[r2SCAN+rVV10 with HSE06 band edges] monolayer MgPSe₃ stacked on monolayer tin monosulfide: conduction band offset ΔE_c (positive if lower in SnS) = -0.612 eV
[r2SCAN+rVV10 with HSE06 band edges] CaI2 on In2Se3-tet: conduction band offset ΔE_c (positive if lower in In₂Se₃-tet) = 1.55 eV
[r2SCAN+rVV10 with HSE06 band edges] monolayer platinum ditelluride stacked on monolayer molybdenum diselenide: conduction band offset ΔE_c (positive if lower in MoSe₂) = -0.159 eV
[r2SCAN+rVV10 with HSE06 band edges] monolayer calcium hydroxide stacked on monolayer PtSSe: conduction band offset ΔE_c (positive if lower in PtSSe) = 2.83 eV